r2SCAN+U predicts that CsFeF$_{3}$ in Cmmm has a magnetic moment of 0.00 μB per formula unit.
revPBE gives PdCo5 in P-6m2 (remark: another spin order may be lower) a magnetic moment of 8.75 μB per formula unit.
N12-SX gives RuTaO$_{4}$ in I4$_{1}$md a magnetic moment of 1.00 μB per formula unit.
r2SCAN+D4 predicts that CuHf$_{4}$Ge$_{4}$Se$_{12}$ in R3m has a magnetic moment of 0.00 μB per formula unit.